First-principles data

| formula | space group | system | method | remark | surface energy [J/m2] |
|---|---|---|---|---|---|
| LaAg | Pm3̄m | (111) surface | LDA | - | 1.05 |
| Tl₅SrTiVS₈ | P2₁ | (001) surface | r²SCAN+rVV10 | - | 0.33 |
| Sm₃Tl₅ | Cmcm | (111) surface, top layer Sm, then Sm and 2 Tl | r2SCAN | - | 0.77 |
| MgGe₂O₅ | Cmcm | (110) surface | r2SCAN | - | 0.84 |
| TaRe₅Te₈ | P1 | (010) surface | r²SCAN+rVV10 | - | 0.39 |
| InAl₂N₃ | Cmc2₁ | (310) surface, top layer InAlN₂, then Al | r2SCAN | - | 2.06 |
| Zr₅Ga₃ | P6₃/mcm | (101̄0) surface, top layer Ga, then Zr | r2SCAN | - | 1.88 |
| BiO2 | C2/c | (100) surface | r2SCAN | - | 0.67 |
| Na₂CrF₄ | P2₁/c | (010) surface, 4.7 Å film | vdW-DF-C09 | doubtful: it includes the strain energy of another functional's geometry | 0.46 |
| YNi₆Zn₆ | Immm | (010) surface, no spin | r2SCAN | - | 1.49 |
| Dy₂RhAl₄Si₂ | I4/mmm | (001) surface | r2SCAN | - | 1.10 |
| Hg₄BeS₅ | I4̄ | (110) surface | r²SCAN+rVV10 | - | 0.51 |
| La₂Pd₄GaGe₃ | P4̄m2 | (112) surface | r2SCAN | - | 1.07 |
| Ba₅Nb₂O₁₀ | Cmc2₁ | (010) surface, top layer O, then 2 Ba and O | r2SCAN | - | 0.71 |
| YCuSi2 | C2/m | (111) surface | r2SCAN | - | 1.10 |
| Sr₂Hf₃S₈ | C2/m | (311̄) surface | r²SCAN+rVV10 | - | 0.57 |
| B19′ TiPd | - | (010) surface, 6.8 Å film | EAM (force field) | doubtful | 1.39 |
| PBr₅ | Pbcm | (001) surface, 8.4 Å film | MACE-MPA-0 (machine-learned potential) | - | 0.05 |
| Pd3Sn2Sb | Cmcm | (310) surface | RPBE | - | 0.60 |
| ScSi₂ | I4₁/amd | (118) surface | r2SCAN | - | 1.25 |
| Pd₉Pb | Cmmm | (001) surface | r2SCAN | - | 1.50 |
| Y₂NiPt₃Ge₄ | P4̄m2 | (112) surface, top layer PtGe, then Y₂NiPtGe₂ | r2SCAN | - | 1.03 |
| PbTeO₃ | P4₁ | (110) surface | r2SCAN | - | 0.37 |
| RbAuC₂ | P4/mmm | (110) surface, 6.3 Å film | HSE06 | - | 0.12 |